DFT results

r2SCAN+rVV10 gives LiBa2PaS5 (space group Cmc21) an energy above the ground-state hull of 18 meV per atom, a cohesive energy of 5.23 eV/atom, a theoretical density of 4.74 g/cm³ and a formation energy per atom including spin-orbit coupling of -2.089 eV/atom.
Measurements on InLiSe2 (orthorhombic, Pna21) find a density of 4.47 g/cm³. r2SCAN+rVV10 gives chalcopyrite InLiSe₂ (space group I4̄2d, No. 122) an energy above the ground-state hull of 0.0 meV per atom, a cohesive energy of 3.44 eV/atom and a theoretical density of 4.49 g/cm³.